Calculated properties

r²SCAN predicts that Ba2Sn8Bi (P-1) (remark: metallic, and in good metals electrons carry most of the heat) has a ratio of bulk modulus to shear modulus of 2.13, a longitudinal sound velocity of 3.04 km s⁻¹, a transverse elastic wave velocity v_t of 1.63 km s⁻¹, an average sound velocity of 1.82 km s⁻¹, a characteristic Debye temperature Θ of 172 K and a minimum lattice thermal conductivity of 0.35 W/m·K.

r²SCAN predicts that Hf2PdSi2 (C2/m) (remark: metallic, and in good metals electrons carry most of the heat) has a ratio of bulk modulus to shear modulus of 1.99, a longitudinal sound velocity of 5.24 km s⁻¹, a transverse elastic wave velocity v_t of 2.88 km s⁻¹, an average sound velocity of 3.21 km s⁻¹, a characteristic Debye temperature Θ of 375 K and a minimum lattice thermal conductivity of 0.94 W/m·K.